DFT results

| formula | space group | method | basal-plane resistivity scaling figure of merit (ρ0λ) [10⁻¹⁶ Ω m²] | c-axis resistivity scaling figure of merit (ρ0λ) [10⁻¹⁶ Ω m²] | Poisson's ratio (Hill) | polycrystalline longitudinal sound velocity [km/s] | transverse wave speed cT in a polycrystalline solid [km/s] | Debye temperature from elastic wave velocities [K] |
|---|---|---|---|---|---|---|---|---|
| MoSi2C3 | I-4m2, tetragonal | GGA-PBEsol | 10.84 | 24.19 | 0.329 | 8.449 | 4.266 | 637.0 |